DFT results

r2SCAN+rVV10 gives tetragonal Nb5S2 (I4/mmm) a distance to the convex hull of 48 meV/atom, an energy of cohesion of 6.39 eV/atom, a N(EF) of 0.68 per eV per atom, a bare electronic specific heat coefficient γ of 11.13 mJ/(mol K²) and a density of 7.32 g/cm³.
DFT-r2SCAN predicts that Ba3InGa (C2/m) has a distance to the convex hull of 72 meV/atom, an energy of cohesion of 2.66 eV/atom, a N(EF) of 0.55 per eV per atom, a bare electronic specific heat coefficient γ of 6.45 mJ/(mol K²) and a density of 4.60 g/cm³.